r2SCAN run on Al1 Hf4 Rh1 [I422] finished: incompressibility = 134 GPa
SevenNet-l3i5 (machine-learned potential) run on O3 Rb1 Ru1 [R-3m] finished: incompressibility = 54 GPa
r2SCAN run on As1 Cu1 Mg1 [P4/nmm] finished: incompressibility = 87 GPa
r2SCAN run on Ca2 In1 Rh2 [Immm] finished: incompressibility = 78 GPa
r2SCAN run on Mg2MnRh5B2 [P4/mbm] finished: incompressibility = 181 GPa
r2SCAN+rVV10 run on Ba2 Ca1 Sb2 [P2_1/c] finished: incompressibility = 29 GPa
r2SCAN run on LuAu3O6 [P3121] finished: incompressibility = 102 GPa
r2SCAN+rVV10 run on O9 Sb2 Si3 [P6_3/m] finished: incompressibility = 51 GPa
r2SCAN run on NiIrGa [C2/m] finished: incompressibility = 229 GPa
r2SCAN+rVV10 run on Ba1 Bi2 La1 S6 [P2_1/c] finished: incompressibility = 54 GPa
r2SCAN run on Sr2NiCuN [P4/mmm] finished: incompressibility = 65 GPa
MACE-MPA-0 (machine-learned potential) run on As3 P1 Sn4 Sr4 [Cm] finished: incompressibility = 32 GPa
r2SCAN+rVV10 run on Pr2Co2I [P63/mmc] finished: incompressibility = 58 GPa
PBE+D3, under hydrostatic pressure run on GdFeO3 [Pnma] finished: incompressibility = 172 GPa [expt.: bulk modulus = 182 GPa (GdFeO3-type perovskite, isothermal, from high-pressure compression)]
r2SCAN+U run on CoTiNb2O8 [C2] finished: incompressibility = 172 GPa
r2SCAN+rVV10 run on Ba1 Te3 Zr1 [Pnma] finished: incompressibility = 38 GPa